DFT results

ScRhIr<sub>2</sub> (P4/mmm) by PBEsol+DMFT => Sommerfeld coefficient γ 10.292 mJ/(mol K²)
TiMoGe (Pnma) by DFT (r2SCAN) => E_above_hull 0.0 meV/atom, cohesive energy of the solid 5.24 eV atom⁻¹, density of states at the Fermi level 0.45 per eV per atom, γ<sub>bare</sub> 3.21 mJ/(mol K²), D<sub>calc</sub> 7.60 g/cm3